Simulation summary

formula  symmetry  method  total magnetic moment per formula unit [μB]
tetragonal UNi4P2  P4_2/mnm, tetragonal  r²SCAN  0.00